When SrFe(AsO4)2 (C2/m, monoclinic) is calculated with r2SCAN+U, the energy separation to the next valence band of the same spin is 0.05 eV. We ran DFT-r2SCAN on Ba3NiRu2Ir3Sb4As2 (C2, monoclinic) and found that its density of states within about 0.4 eV of the Fermi energy is 0.558 states/eV per atom and its formation energy referenced to the F222 phases of Ba3NiRu2Ir3As6 and Ba3NiRu2Ir3Sb6 is 9.223 meV per atom. We ran DFT-r2SCAN on Li2In2SiS6 (Cc, monoclinic) and found that its square root of the per-axis mean-square displacement (MSD) of Li at 0 K is 0.103 angstrom, its square root of the per-axis mean-square displacement (MSD) of In at 0 K is 0.043 angstrom, its square root of the per-axis mean-square displacement (MSD) of Si at 0 K is 0.049 angstrom and its square root of the per-axis mean-square displacement (MSD) of S at 0 K is 0.057 angstrom. We ran r2SCAN+rVV10 on Immm V3B4(001) on Pnma BaI2(100) (remark: this method failed a lab check: work of separation) and found that its interfacial work of separation is 0.817 J/m^2. We ran DFT-r2SCAN on TiCoNiZn (F-43m, cubic) and found that its G is 84.9 GPa, its modulus of elasticity in tension is 218 GPa, its Poisson's ratio ν is 0.29, its crystallographic density Dx is 7.79 g/cm^3, its bulk modulus B is 170 GPa and its universal elastic anisotropy (AU) is 0.88. We ran DFT-HSE06 on a H_O center in Al2MgO4 glass (mean over sites) (remark: this method missed its lab check; a learned potential made the glass; only 2 of 6 sites gave a value) and found that its 0 → -1 charge transition level above the valence band top, atoms fixed in the relaxed structure of charge state 0 is 5.79 eV and its vertical transition level (0 → -1), depth below the conduction band minimum is -0.61 eV. We ran DFT-r2SCAN on Co2Rh3Pt4 (C2/m, monoclinic) and found that its magnitude of the Co spin magnetic moment with spin-orbit coupling is 2.28 μ_B, its magnitude of the Rh spin magnetic moment with spin-orbit coupling is 0.89 μ_B, its magnitude of the Pt spin magnetic moment with spin-orbit coupling is 0.34 μ_B and its spin contribution to the total magnetic moment with SOC is 8.22 μB per formula unit. When Al17O21N3 (P1) is calculated with DFT-r2SCAN, the G is 133 GPa, the modulus of elasticity in tension is 332 GPa, the Poisson's ratio ν is 0.25, the crystallographic density Dx is 3.70 g/cm^3, the bulk modulus B is 222 GPa and the universal elastic anisotropy (AU) is 0.77.